Simulation summary

r2SCAN gives a TiP-type HfP(0001) slab (half a plane of P termination above Hf) an out-of-plane displacement of outer phosphorus atoms (positive away from the slab centre) of -0.06 Å.

r2SCAN predicts that CuZrY [C2/m] has a resistivity–mean free path product along the worst axis of 32.1 ×10⁻¹⁶ Ω m².

r2SCAN+rVV10 gives BaPo [Fm3̄m] a root-mean-square displacement of Ba along one axis at 0 K of 0.042 Å and a root-mean-square displacement of Po along one axis at 0 K of 0.039 Å.

PBEsol+DMFT predicts that FeC₂ [Pnnm] (same cell size and shape as FeN₂) has a computed bandgap of 0.00 eV.

r2SCAN predicts that Ti₉O₂N₄ [P3̄c1] has a σ_abs/V for a small spherical nanoparticle in water at λ = 400–700 nm of 14 μm²/μm³ and a σ_abs/V for a small spherical nanoparticle in water at λ = 700–1350 nm of 5.3 μm²/μm³.

r2SCAN gives Cu2NiCr3Se8 [R-3m] a closest Cu–Se contact distance of 2.36 Å, a closest Ni–Se contact distance of 2.46 Å and a closest Cr–Se contact distance of 2.50 Å.

r2SCAN with hybrid band edges predicts that an a-Si₀.₇Ho₀.₃O₁.₈₅/gallium nitride stack (remark: a learned potential made the glass; 4f levels left out) has a valence band step from Si₀.₇Ho₀.₃O₁.₈₅ to GaN of 1.453 eV.

r2SCAN gives a Rh₂NiLa₂(001) slab [Cmce] (half a plane of Ni termination above La) an out-of-plane displacement of outer nickel atoms (positive away from the slab centre) of -0.88 Å.

As measured, Co (hcp, P63/mmc) has a saturation magnetisation of 1.817 T. r2SCAN gives dhcp Co [P63/mmc] a J_s of 1.94 T and a spin polarization P at the Fermi energy of -59 %.

r2SCAN+U predicts that IrNiCu₂O₆ [R3] has an absolute local spin moment on Ni including SOC of 1.63 μ_B, an absolute local spin moment on Ir including SOC of 0.46 μ_B and a total spin magnetic moment with spin-orbit coupling of 1.20 μB per formula unit.

r2SCAN+rVV10 predicts that P6/mmm NdGa2(0001) on P42/n Ag4SiO4(101) has a shortest interatomic distance across the interface of 2.31 Å and an interface dipole potential step ΔV of -1.06 eV.

PBEsol predicts that GdTe2 [P4/nmm] (+2% uniaxial strain along [001], other dimensions held) has a spin polarisation near the Fermi level of -81.69 %, a maximum local spin moment of 6.721 μ_B, an energy difference ΔE with respect to the unstrained lattice of 3.603 meV atom⁻¹ and a uniaxial normal stress (compression negative) of 1.991 GPa.

r2SCAN gives PdZrSi [Pnma] a √⟨u_a²⟩ of Si at 298 K of 0.067 Å, an rms displacement of Si along the b axis at 298 K of 0.064 Å and a u_rms of Si along c at 298 K of 0.069 Å.

HSE06 predicts that a random mixed crystal of PbSeS (S content 88.9%) [Fm3̄m] has a computed bowing constant of the band gap of 0.00 eV.

PBEsol gives La substituting for Y (next to 7 Pd) in Y4Pd3Cu [Pmm2] (1 in 16) a ΔE_sub of 0.31 eV.

r2SCAN+rVV10 gives Rb₃N₂F₉ [P321] a second-order elastic constant C11 of 12.5 GPa, a second-order elastic constant C12 of 9.2 GPa, a second-order elastic constant C13 of 2.2 GPa, a second-order elastic constant C33 of 19.7 GPa, a second-order elastic constant C44 of 2.4 GPa and a second-order elastic constant C14 of -0.2 GPa.